DFT results

La3Zn2Si4 [C2/m] by r²SCAN => average partial charge on lanthanum by Bader partitioning 1.42 e, average partial charge on zinc by Bader partitioning -0.41 e, average partial charge on silicon by Bader partitioning -0.86 e
Ba4Cu2Sc2O9 [Fmmm] by r²SCAN => hole effective mass along [001] 1.4 mₑ, a-axis hole mass m_h,a 3.4 mₑ, hole effective mass along [010] 7.2 mₑ
ZrSiAs [P4/nmm] by r²SCAN => R(450 nm) 49 %, R(550 nm) 46 %, R(633 nm) 41 %, R(650 nm) 41 %
MgYScPt2 [I-4m2] by r²SCAN => lowest q = 0 optical phonon frequency ν_opt (minus sign if imaginary) 65.09 1/cm
O-form P2O5, Cl_{O} defect, site 16b at 0.08 0.31 0.02, in the growth that favours it most by r2SCAN with HSE06 band edges (remark: further charges may be stable) => defect formation energy at the valence band maximum (q = +1) -2.61 eV, defect formation energy at the valence band maximum (q = 0) 2.09 eV, defect formation energy at the valence band maximum (q = -1) 6.63 eV
film of Al(100) [Fm-3m] on ZnSe(100) [F-43m], lattice match 2 by r2SCAN+rVV10 (remark: this method failed a lab check: work of separation) => ideal work of separation 0.832 J m-2
PtSbTe4 [P2/m] by r2SCAN+rVV10 => unscreened plasma energy of the conduction electrons 3.76 eV, minimum Drude plasma frequency over polarization directions 3.25 eV, lowest plasmon excitation energy 17.63 eV, LSPR quality factor −ε′/ε″ (λ = 633 nm) 0.09, solar absorptance α_s (opaque) 37 %, visible light transmission (VLT) through a 10 nm film 15 %
Ti15VO24 [P1] by r2SCAN+U => second-order elastic constant C45 1.7 GPa, second-order elastic constant C46 -1.5 GPa, second-order elastic constant C56 -12.8 GPa
CaAlSiO4F [C2/c] by GW (G0W0 from r2SCAN) => calculated smallest direct band-gap energy E_g,dir 8.85 eV, renormalisation factor Z at the valence-band maximum 0.81, QP weight at the CBM 0.87
SrInAs [Pnma], conduction-band electrons by HSE06 + SOC => peak τ-scaled power factor σS²/τ at 300 K 4.0 ×10¹⁰ W/(m K² s), peak τ-scaled power factor σS²/τ at 600 K 13 ×10¹⁰ W/(m K² s), peak τ-scaled power factor σS²/τ at 900 K 21 ×10¹⁰ W/(m K² s)
CaMg6Cu6 [Immm] by r²SCAN => R(450 nm) 61 %, R(550 nm) 80 %, R(633 nm) 85 %, R(650 nm) 86 %
SrHfGe2O7 [C2] by r²SCAN => Kurtz–Perry effective second-harmonic generation coefficient d_KP 0.84 pm/V, maximum SHG coefficient d for parallel pump and harmonic polarizations 1.15 pm/V, Miller's rule coefficient Δ 0.063 pm/V
La5NbN6 [C2/m] by r²SCAN => closest Nb–N contact distance 2.21 angstrom, closest La–N contact distance 2.50 angstrom
BaCu2S2 [Pnma] by r2SCAN + SOC => relaxation-time-normalized electrical conductivity of the undoped crystal at 900 K 0.0025 ×10¹⁸ per Ω m s
2H-InAs, free holes by HSE06 + SOC => peak τ-scaled power factor σS²/τ at 300 K 4.2 ×10¹⁰ W/(m K² s), peak τ-scaled power factor σS²/τ at 600 K 16 ×10¹⁰ W/(m K² s), peak τ-scaled power factor σS²/τ at 900 K 33 ×10¹⁰ W/(m K² s)
Li2B6O9F2 [Cc], free holes by HSE06 + SOC (remark: The holes are so heavy that they may hop rather than move in bands, which the calculation assumes) => thermopower at 900 K for a doping level of 1e+18 cm⁻³ 792 uV/K, thermopower at 900 K for a doping level of 1e+19 cm⁻³ 594 uV/K, thermopower at 900 K for a doping level of 1e+20 cm⁻³ 395 uV/K, thermopower at 900 K for a doping level of 1e+21 cm⁻³ 194 uV/K